1. InGaS2, 2D form, parallel-stacked bilayer, S on top of S: r2SCAN+D3(BJ) adhesion energy between the two layers 0.162 J/m2
2. WSe2, sheet, two layers, parallel, Se over W: PET-MAD-S 1.6+D3(BJ) (machine-learned potential) adhesion energy between the two layers 0.442 J/m2
3. InS, 2D form, bilayer, 180° twist, S on top of In: SevenNet-0+D3(BJ) (machine-learned potential) adhesion energy between the two layers 0.296 J/m2
4. WTe2, 2D form, 180°-twisted bilayer with Te in the hollow position: r2SCAN+rVV10 adhesion energy between the two layers 0.290 J/m2
5. ZrS2, sheet, two layers, turned 180°, S over S: SevenNet-0+D3(BJ) (machine-learned potential) adhesion energy between the two layers 0.257 J/m2
6. SnSe2, 2D form, double layer, interlayer rotation 180°, Se–Se eclipsed across the interface: r2SCAN+D3(BJ) adhesion energy between the two layers 0.167 J/m2
7. SbBiSeTe2, sheet, two layers, parallel, Te over Se: PBE+D3 adhesion energy between the two layers 0.353 J/m2
8. CdI2, 2D form, bilayer, parallel stacking, I over Cd: PBE+D3(BJ) adhesion energy between the two layers 0.210 J/m2
9. SnS2, 2D form, parallel-stacked bilayer, S on top of S: PBE+D3(BJ) adhesion energy between the two layers 0.187 J/m2
10. WS2, 2D form, bilayer, 180° twist, S on top of W: LDA adhesion energy between the two layers 0.205 J/m2
11. C, sheet, two layers, parallel, C over C: SCC-DFTB+LJ (tight binding) (remark: doubtful: it includes the strain energy of another functional's geometry) adhesion energy between the two layers 0.441 J/m2
12. InGaSe2, 2D form, double layer, interlayer rotation 180°, Se–Se eclipsed across the interface: PET-MAD-S 1.6+D3(BJ) (machine-learned potential) adhesion energy between the two layers 0.163 J/m2